Gd4Ni11In20 (C2/m); r2SCAN; volume of the unit cell (70 atoms) 1326 Å³; volume per atom 18.95 Å³